Simulation summary

V5Se2S2 [C2/m], +1.2% biaxial strain in the (001) plane by PBEsol+DMFT => electronic heat capacity coefficient γ 22.311 mJ/(mol K²)